First-principles data

IrRu4Sc5 [P4/mmm] by r2SCAN meta-GGA → calculated SOC-corrected band gap 0.00 eV
Rh4AuIn5 [P4/mmm] by r2SCAN meta-GGA → calculated SOC-corrected band gap 0.00 eV
Hf2Ir3Pt3 [Pmmm] by r2SCAN meta-GGA → calculated SOC-corrected band gap 0.00 eV
SnxZr1−xO2 (x = 0.738) [P42/mnm], configurationally random alloy by HSE06 hybrid DFT → calculated SOC-corrected band gap 3.64 eV, calculated bandgap bowing coefficient b -0.92 eV
InxLa1−xP (x = 0.964) [F-43m], configurationally random alloy by HSE06 hybrid DFT → calculated SOC-corrected band gap 1.45 eV, calculated bandgap bowing coefficient b 1.03 eV
GaPt2Sn3Sr2 [Cm] by r2SCAN meta-GGA → calculated SOC-corrected band gap 0.00 eV
TiNiRuPt [Pmmm] by r2SCAN meta-GGA → calculated SOC-corrected band gap 0.00 eV
YIr2CuB [P4/mmm] by r2SCAN meta-GGA → calculated SOC-corrected band gap 0.00 eV
SnxGe1−xO2 (x = 0.619) [P42/mnm], configurationally random alloy by HSE06 hybrid DFT → calculated SOC-corrected band gap 2.94 eV, calculated bandgap bowing coefficient b 1.03 eV
Pb2Pt3Se2 [Cmcm] by HSE06 hybrid DFT → calculated SOC-corrected band gap 0.00 eV
Bi2InO5 [Pnma] by r2SCAN meta-GGA → calculated SOC-corrected band gap 0.00 eV
Pd8In2S [P4/mmm] by HSE06 hybrid DFT → calculated SOC-corrected band gap 0.00 eV